Calculated properties

| Formula | Symmetry | Case | Functional | Theoretical smallest direct gap [eV] |
|---|---|---|---|---|
| ordered Mg₀.₂₅Hg₀.₁₂₅Zn₀.₆₂₅Se | P3m1 | - | HSE06 | 1.521 |
| ordered In₀.₅Al₀.₅As | P3m1 | (112̄0) slab, 8.3 Å thin film | GLLB-SC | 2.654 |